DFT results

Q: What does r²SCAN give for ordered Ga₀.₅Al₀.₅P₀.₆₂₅As₀.₃₇₅ (Pmm2)?
A: The formation energy per atom is -0.59 eV atom⁻¹.

Task: estimate the r2SCAN with HSE06 band edges result for a Hf interstitial (Hfᵢ) in Hf₃SnO₈ (P2) (remark: further charges may be stable).
Answer: FWHM at 300 K of the luminescence from hole capture by a centre of charge +2 0.68 eV

Task: estimate the r2SCAN with HSE06 band edges result for an O interstitial (Oᵢ) in BaZn₂(PO₄)₂ (P2₁/c).
Answer: zero-phonon energy for electron capture at a centre of charge 0 3.11 eV and classical electron capture barrier for charge state 0 0.01 eV

Q: What does rVV10 give for AlI₃ (P2₁/c)?
A: The calculated direct band gap is 2.70 eV.

Q: What does r2SCAN+rVV10 give for a cubic aluminum phosphide (110)/orthorhombic molybdenum trioxide (100) junction?
A: The work of separation is 0.96 J m-2, the d_min (film–substrate) is 1.67 Å and the interface dipole (ID) is -1.15 eV.

Task: estimate the r²SCAN result for V2Ru3Pd3 (Pmmm).
Answer: DOS at E_F 0.68 per eV per atom

Q: What does MS0 give for Hf₃Fe (Cmcm)?
A: The density of states within about 0.2 eV of the Fermi energy is 1.136 states/eV per atom.

Task: estimate the r2SCAN shifted to the HSE06 gap result for Zn₇(SO₄)₂(OH)₁₀ (P1̄).
Answer: static index of refraction (electronic only) 1.65, ε_∞ 2.72, refractive index at a wavelength of 589 nm 1.66, long-wavelength Δn 0.007, refractive-index anisotropy at 589 nm 0.007 and constringence 66